Calculated properties

Q: What does DFT-r2SCAN give for ZrV2Ru3 (P4/mmm)?
A: The shear modulus is 80.7 GPa, the Young's modulus is 216 GPa, the Poisson ratio is 0.34, the density is 9.31 g/cm³, the hydrostatic bulk modulus is 223 GPa and the universal anisotropy index is 0.41.

Q: What does r²SCAN+rVV10 give for ZrHfGe2SbTe (P4/nmm)?
A: The shear modulus is 55 GPa and the Young's modulus is 128 GPa.

Q: What does DFT-r2SCAN give for Ni2In-type BaH2?
A: The shear modulus is 20.9 GPa, the Young's modulus is 51.9 GPa, the Poisson ratio is 0.24, the density is 4.52 g/cm³, the hydrostatic bulk modulus is 31.4 GPa and the universal anisotropy index is 0.37.
In experiments on BaH2 (C29, Pnma), the density is 4.21 g/cm³.

Task: estimate the r²SCAN+U result for triclinic WCuO4 (P-1).
Answer: shear modulus 58 GPa and Young's modulus 151 GPa

Task: estimate the r²SCAN+rVV10 result for C10H11NO8Zn (P21).
Answer: shear modulus 16.8 GPa, Young's modulus 42.8 GPa, Poisson ratio 0.28, density 2.12 g/cm³, hydrostatic bulk modulus 28.9 GPa and universal anisotropy index 2.0

Q: What does r²SCAN+rVV10 give for Ba2ZnSb2 (Cmc21)?
A: The shear modulus is 18.4 GPa, the Young's modulus is 46.8 GPa, the Poisson ratio is 0.27, the density is 5.39 g/cm³, the hydrostatic bulk modulus is 33.9 GPa and the universal anisotropy index is 0.87.

Task: estimate the r²SCAN+rVV10 result for PtSrGe (P213).
Answer: shear modulus 23 GPa and Young's modulus 62 GPa

Task: estimate the r²SCAN+U result for CoFeO(BO3) warwickite (Pnma).
Answer: shear modulus 66.4 GPa, Young's modulus 176 GPa, Poisson ratio 0.32, density 4.61 g/cm³, hydrostatic bulk modulus 165 GPa and universal anisotropy index 0.51

Q: What does DFT-r2SCAN give for SrRuIrB2 (I-4m2)?
A: The shear modulus is 58.1 GPa, the Young's modulus is 147 GPa, the Poisson ratio is 0.26, the density is 8.01 g/cm³, the hydrostatic bulk modulus is 94.3 GPa and the universal anisotropy index is 3.5.

Task: estimate the r²SCAN+rVV10 result for In4GeSb2Te (I-42m).
Answer: shear modulus 21.5 GPa, Young's modulus 55.7 GPa, Poisson ratio 0.30, density 5.60 g/cm³, hydrostatic bulk modulus 45.5 GPa and universal anisotropy index 0.61

Q: What does DFT-r2SCAN give for ZnB2O4 (C2/c)?
A: The shear modulus is 68.7 GPa, the Young's modulus is 176 GPa, the Poisson ratio is 0.28, the density is 4.47 g/cm³, the hydrostatic bulk modulus is 102 GPa and the universal anisotropy index is 5.2.
When ZnB2O4 (phase not stated) is measured, the density is 4.2 g/cm³ (single crystal).

Task: estimate the DFT-r2SCAN result for Cu2Pd9Rh (P4/mmm).
Answer: shear modulus 60.3 GPa, Young's modulus 163 GPa, Poisson ratio 0.35, density 11.4 g/cm³, hydrostatic bulk modulus 182 GPa and universal anisotropy index 1.2

Task: estimate the r²SCAN+U+rVV10 result for Mo2Rb3Cl9 (P63/mmc).
Answer: shear modulus 7.3 GPa, Young's modulus 19.2 GPa, Poisson ratio 0.32, density 3.34 g/cm³, hydrostatic bulk modulus 17.7 GPa and universal anisotropy index 2.1

Task: estimate the DFT-r2SCAN result for InNiDy (P-62m).
Answer: shear modulus 28.9 GPa, Young's modulus 78.7 GPa, Poisson ratio 0.36, density 9.40 g/cm³, hydrostatic bulk modulus 94.4 GPa and universal anisotropy index 2.3

Q: What does DFT-r2SCAN give for Ga2ZnBa3 (Cmmm)?
A: The shear modulus is 15.9 GPa, the Young's modulus is 39.4 GPa, the Poisson ratio is 0.24, the density is 5.04 g/cm³, the hydrostatic bulk modulus is 25.1 GPa and the universal anisotropy index is 0.90.

Q: What does DFT-r2SCAN give for SnAu4Pd (C2/m)?
A: The shear modulus is 19.1 GPa, the Young's modulus is 54.7 GPa, the Poisson ratio is 0.43, the density is 15.7 g/cm³, the hydrostatic bulk modulus is 133 GPa and the universal anisotropy index is 1.2.